Computed values

Sc3Cu4Ge2Si2 (Immm, no. 71) / r²SCAN / unscreened plasma energy ħω_pl: 3.2 eV / square root of the mean-square Fermi velocity: 0.59 ×10⁶ m/s / Fermi-level density of states g(E_F) summed over spin: 0.17 per eV per atom / λ: 0.13 / transport electron-phonon coupling constant: 0.14 / phonon energy ħω where cumulative λ_tr(ω) reaches λ_tr/2: 22 meV
PtSbSe (P213, no. 198) / r²SCAN / unscreened plasma energy ħω_pl: 3.4 eV / square root of the mean-square Fermi velocity: 0.44 ×10⁶ m/s / Fermi-level density of states g(E_F) summed over spin: 0.48 per eV per atom / λ: 0.49 / transport electron-phonon coupling constant: 0.49 / phonon energy ħω where cumulative λ_tr(ω) reaches λ_tr/2: 13 meV
ordered HfAs0.5P0.5 (P63/mmc, no. 194) / r²SCAN / a-axis plasma energy: 3.4 eV / plasma energy along the c axis: 2.5 eV
Y2PS (R-3m, no. 166) / r²SCAN / a-axis plasma energy: 5.3 eV / plasma energy along the c axis: 4.9 eV
PdPtAuIn (Pmmm, no. 47) / r²SCAN / unscreened plasma energy ħω_pl: 3.8 eV / square root of the mean-square Fermi velocity: 0.79 ×10⁶ m/s / ħω_ln: 10 meV / α²F(ω)/ω-weighted RMS phonon energy: 12 meV / electron-phonon coupling constant λ times mean square phonon energy: 20 meV² / phonon energy at which the cumulative electron-phonon coupling λ(ω) reaches half its total: 11 meV
ditantalum silicide (Ta2Si) (I4/mcm, no. 140) / PBEsol + SOC / unscreened plasma energy ħω_pl: 2.8 eV / square root of the mean-square Fermi velocity: 0.37 ×10⁶ m/s / Fermi-level density of states g(E_F) summed over spin: 0.34 per eV per atom / λ: 0.26 / transport electron-phonon coupling constant: 0.27 / phonon energy ħω where cumulative λ_tr(ω) reaches λ_tr/2: 15 meV
YMgAl (P-62m, no. 189) / r²SCAN / a-axis plasma energy: 1.4 eV / plasma energy along the c axis: 2.4 eV
SrPtSi (P213) / r²SCAN / unscreened plasma energy ħω_pl: 2.7 eV / square root of the mean-square Fermi velocity: 0.62 ×10⁶ m/s / ħω_ln: 16 meV / α²F(ω)/ω-weighted RMS phonon energy: 24 meV / electron-phonon coupling constant λ times mean square phonon energy: 94 meV² / phonon energy at which the cumulative electron-phonon coupling λ(ω) reaches half its total: 15 meV
zirconium tin carbide MAX phase / r²SCAN / a-axis plasma energy: 5.5 eV / plasma energy along the c axis: 3.6 eV
CaLaAgSi3 (Fmmm, no. 69) / r²SCAN / unscreened plasma energy ħω_pl: 3.1 eV / square root of the mean-square Fermi velocity: 0.44 ×10⁶ m/s / Fermi-level density of states g(E_F) summed over spin: 0.41 per eV per atom / λ: 0.51 / transport electron-phonon coupling constant: 0.51 / phonon energy ħω where cumulative λ_tr(ω) reaches λ_tr/2: 16 meV
Ti4C3N (R-3m, no. 166) / r²SCAN / unscreened plasma energy ħω_pl: 4.4 eV / square root of the mean-square Fermi velocity: 0.67 ×10⁶ m/s / Fermi-level density of states g(E_F) summed over spin: 0.16 per eV per atom / λ: 0.25 / transport electron-phonon coupling constant: 0.31 / phonon energy ħω where cumulative λ_tr(ω) reaches λ_tr/2: 45 meV
Cu3Sn (P63/mmc) / r²SCAN / a-axis plasma energy: 7.4 eV / plasma energy along the c axis: 7.4 eV
Zr3Cu4Ge2 (P-62m, no. 189) / r²SCAN / a-axis plasma energy: 2.1 eV / plasma energy along the c axis: 2.2 eV
YCuSb2 (P4/nmm, no. 129) / PBEsol + SOC / unscreened plasma energy ħω_pl: 4.9 eV / square root of the mean-square Fermi velocity: 0.88 ×10⁶ m/s / Fermi-level density of states g(E_F) summed over spin: 0.26 per eV per atom / λ: 0.33 / transport electron-phonon coupling constant: 0.36 / phonon energy ħω where cumulative λ_tr(ω) reaches λ_tr/2: 14 meV
Nb3AlC2 (P63/mmc, no. 194) / r²SCAN / a-axis plasma energy: 2.6 eV / plasma energy along the c axis: 1.9 eV
ThNiSi (I41md) / r²SCAN / unscreened plasma energy ħω_pl: 3.1 eV / square root of the mean-square Fermi velocity: 0.30 ×10⁶ m/s / Fermi-level density of states g(E_F) summed over spin: 0.79 per eV per atom / λ: 0.61 / transport electron-phonon coupling constant: 0.62 / phonon energy ħω where cumulative λ_tr(ω) reaches λ_tr/2: 11 meV
MnNi6Zn (P4/mmm) / GGA-PBEsol / majority-spin plasma energy: 3.5 eV / majority-spin DOS at E_F: 0.28 per eV per atom / majority-spin electron–phonon coupling constant λ: 0.089 / majority-spin transport electron-phonon coupling constant: 0.091 / ω_p for minority-spin electrons: 3.0 eV / minority-spin electronic density of states N_↓(E_F): 0.51 per eV per atom
Ba3Ti2O6 (I4/mmm, no. 139) / r²SCAN / unscreened plasma energy ħω_pl: 2.2 eV / square root of the mean-square Fermi velocity: 0.36 ×10⁶ m/s / ħω_ln: 26 meV / α²F(ω)/ω-weighted RMS phonon energy: 33 meV / electron-phonon coupling constant λ times mean square phonon energy: 330 meV² / phonon energy at which the cumulative electron-phonon coupling λ(ω) reaches half its total: 27 meV
ThCr2Si2-type BaRu2As2 / r²SCAN / a-axis plasma energy: 3.3 eV / plasma energy along the c axis: 2.3 eV
LaIr2GeSi (I4mm) / PBEsol + SOC / a-axis plasma energy: 3.1 eV / plasma energy along the c axis: 5.0 eV
Ca3CuAg (P21/m) / r²SCAN / unscreened plasma energy ħω_pl: 3.5 eV / square root of the mean-square Fermi velocity: 0.47 ×10⁶ m/s / ħω_ln: 9.5 meV / α²F(ω)/ω-weighted RMS phonon energy: 13 meV / electron-phonon coupling constant λ times mean square phonon energy: 38 meV² / phonon energy at which the cumulative electron-phonon coupling λ(ω) reaches half its total: 9.6 meV
CaAg2Ge2 (I4/mmm, no. 139) / r²SCAN / a-axis plasma energy: 4.9 eV / plasma energy along the c axis: 6.2 eV
Ir4SiP (P4/mmm, no. 123) / r²SCAN / a-axis plasma energy: 8.5 eV / plasma energy along the c axis: 8.4 eV
Co5Ga (C2/m, no. 12) / GGA-PBEsol / majority-spin plasma energy: 4.3 eV / majority-spin DOS at E_F: 0.20 per eV per atom / majority-spin electron–phonon coupling constant λ: 0.11 / majority-spin transport electron-phonon coupling constant: 0.12 / ω_p for minority-spin electrons: 2.4 eV / minority-spin electronic density of states N_↓(E_F): 0.90 per eV per atom